| formula | symmetry | functional | isotropic Migdal–Eliashberg critical temperature [K] |
|---|---|---|---|
| Zr2AlC MAX phase | P63/mmc | isotropic Eliashberg theory in r²SCAN | 0.0 |
| ThRuAsO | P4/nmm | isotropic Eliashberg theory in r²SCAN | 7.4 |